{"formula": "triclinic C9H14Br5Cu2N", "sg": "P-1", "xc": "r2SCAN+rVV10 shifted to the HSE06 gap", "calculated absorption onset relative to the band gap [eV]": 0.02, "direct absorption edge (α = 10 μm⁻¹) [eV]": 1.99, "ideal PCE at 0.5 μm absorber thickness (direct transitions only) [%]": 20.8}
{"formula": "rhombohedral Ag3Sc3TiS8 (silver scandium titanium sulfide)", "sg": "R-3m", "xc": "r2SCAN shifted to the HSE06 gap", "calculated absorption onset relative to the band gap [eV]": 0.16, "direct absorption edge (α = 10 μm⁻¹) [eV]": 2.17, "linear absorption coefficient (direct transitions, 589 nm) [per μm]": 8.4, "ideal PCE at 0.5 μm absorber thickness (direct transitions only) [%]": 24.4}
{"formula": "monoclinic Ca4Hf4O11 (calcium hafnium oxide)", "sg": "Pm", "xc": "r2SCAN shifted to the HSE06 gap", "calculated absorption onset relative to the band gap [eV]": 0.03, "direct absorption edge (α = 10 μm⁻¹) [eV]": 2.38, "linear absorption coefficient (direct transitions, 589 nm) [per μm]": 5.7, "ideal PCE at 0.5 μm absorber thickness (direct transitions only) [%]": 29.6}
{"formula": "Li2ZnSe2", "sg": "P3m1", "xc": "r2SCAN+rVV10 shifted to the HSE06 gap", "calculated absorption onset relative to the band gap [eV]": 0.11, "direct absorption edge (α = 10 μm⁻¹) [eV]": 3.84, "linear absorption coefficient (direct transitions, 589 nm) [per μm]": 0.00, "ideal PCE at 0.5 μm absorber thickness (direct transitions only) [%]": 10.0}